TaTi₂C₃ (space group Pnma) by DFT (r2SCAN) -> surface formation energy of the most favourable termination of the easiest face at the C-rich extreme 1.69 J/m^2, electron work function for the energetically most favorable surface orientation and termination in the carbon-rich limit 3.86 eV